Simulation summary

r2SCAN predicts that Sr₅PtAg₂ intermetallic (C2/c) has a volume of the conventional unit cell (Z = 4) of 1164 Å³.
r2SCAN gives PtAgHg₃Cu₃ intermetallic (Pmmm) a volume of the conventional unit cell (8 atoms) of 130.1 Å³.
r2SCAN+D3(BJ)-ATM predicts that O (Cmme) has a cell volume V of 95.04 Å³ and a number of atoms in the cell of 8.
LDA gives rock-salt CaSe (Fm-3m) a volume of the unit cell (8 atoms) of 194.2 Å³.
r2SCAN predicts that the cesium rubidium silver phosphide Cs₂RbAg₃P₂ (R3̄m) has a conventional cell volume (hexagonal axes) of 751.2 Å³ and a number of atoms in the cell of 24.
optB86b-vdW predicts that YAuAgIn intermetallic (F4̄3m) has a cell volume of 332.5 Å³, a number of formula units Z of 4 and a volume per atom of 20.78 Å³.
r2SCAN+U+rVV10 gives Fe₂OCl₄ (C2/m) a cell volume V (42 atoms) of 900.1 Å³.
MACE-MPA-0 (machine-learned potential) gives Lu2Sn2O7 (Fd-3m) a unit-cell volume (Z = 8) of 1103 Å³.
r2SCAN+SOC predicts that the sodium potassium gold arsenide NaKAuAs (Ama2) has a unit cell volume (16 atoms) of 420.5 Å³.
r2SCAN gives the zirconium technetium silicide ZrTcSi (P6̄2m) a unit cell volume of 144.0 Å³, a number of atoms in the cell of 9 and a volume per atom of 16.00 Å³.
PBEsol gives rock-salt ScSe (Fm3̄m) a cell volume V (Z = 4) of 157.1 Å³.
PBEsol predicts that BeZnSTe (Cm) has a unit cell volume of 325.1 Å³ and a number of formula units Z of 4.
PBEsol gives CdZn4S5 (R3m) a volume of the conventional unit cell (hexagonal axes) of 608.2 Å³ and a number of atoms in the cell of 30.
PBE gives ordered In₀.₂₅Sc₀.₇₅N (P4/mmm) a unit-cell volume of 95.51 Å³, a number of atoms in the cell of 8 and a volume per atom of 11.94 Å³.
PBE predicts that TiSiO₄ (F4̄3m) has a unit-cell volume of 502.1 Å³ and a number of formula units Z of 4.
LDA gives the potassium calcium fluoride K₂CaF₄ (I4/mmm) a unit-cell volume (14 atoms) of 238.8 Å³ and a volume per atom of 17.06 Å³.
r2SCAN+rVV10 predicts that C₁₀H₁₀BCl₂F₄Mo (Pmmn) has a unit cell volume (Z = 2) of 577.9 Å³.
r2SCAN gives the hafnium palladium antimonide Hf₂PdSb₃ (P4̄m2) a volume of the unit cell (Z = 1) of 132.7 Å³.
r2SCAN predicts that MgZrPdCd intermetallic (F4̄3m) has a volume of the unit cell of 301.2 Å³, a number of atoms in the cell of 16 and a volume per atom of 18.82 Å³.
PBEsol gives Sr₂PdGa₃ intermetallic (P6̄m2) a unit cell volume of 147.2 Å³ and a number of atoms in the cell of 6.
PET-OMat-S (machine-learned potential) predicts that CuPt₂NiAl₄ intermetallic (Cmmm) (remark: doubtful: it relaxed to a cell whose proportions differ from the given one's by over 8%) has a volume of the unit cell (Z = 2) of 219.8 Å³ and a volume per atom of 13.74 Å³.
PBEsol predicts that V₄CrCo₃ intermetallic (P4/mmm) has a volume of the conventional unit cell of 93.40 Å³, a number of formula units Z of 1 and a volume per atom of 11.68 Å³.
r2SCAN gives the uranium thallium selenide U₂TlSe₆ (Immm) a unit cell volume (Z = 2) of 500.3 Å³ and a volume per atom of 27.80 Å³.
PBEsol predicts that In₃GaN₃Sb (Amm2) has a unit-cell volume of 294.6 Å³ and a number of atoms in the cell of 16.
r2SCAN gives Mn₂FeSn intermetallic (P4/mmm) a cell volume V (Z = 1) of 61.24 Å³.
r2SCAN predicts that Nb₂Ni₆Be₉Ga₂ intermetallic (R3̄m) has a volume of the conventional unit cell (hexagonal axes) of 588.2 Å³ and a number of atoms in the cell of 57.
PET-OMAD-S (machine-learned potential) gives rock-salt AgBr (Fm-3m) a unit cell volume (8 atoms) of 182.9 Å³.
r2SCAN+rVV10 gives NaCa2BiCl8 (P2/m) a cell volume V (Z = 1) of 330.0 Å³ and a volume per atom of 27.50 Å³.
PBE predicts that Ba₃CaMg₂B₃O₉F₃ (R3) has a unit cell volume (hexagonal axes, 63 atoms) of 912.7 Å³.
r2SCAN+SOC gives Cu₅AuIn₂ intermetallic (I4/mmm) a cell volume of 234.0 Å³, a number of atoms in the cell of 16 and a volume per atom of 14.63 Å³.
SevenNet-l3i5 (machine-learned potential) predicts that the indium sodium oxide In₃Na₅O₄ (P2) has a unit-cell volume (12 atoms) of 242.9 Å³ and a volume per atom of 20.24 Å³.
HSE06 gives ScAgCuZn intermetallic (F4̄3m) a volume of the unit cell (Z = 4) of 263.6 Å³ and a volume per atom of 16.48 Å³.